## amorphous TaCu (atomic ratio Ta:Cu = 50:50)
r2SCAN results
remark: a learned potential made the glass; some cells are partly ordered
DC electrical resistivity at 300 K in the Kubo–Greenwood formalism: 155 micro-ohm cm

## amorphous Ni-W-Ta-B (24 at.% W, 14 at.% Ta and 12 at.% B, balance Ni)
r2SCAN results
remark: a learned potential made the glass
DC electrical resistivity at 300 K in the Kubo–Greenwood formalism: 157 micro-ohm cm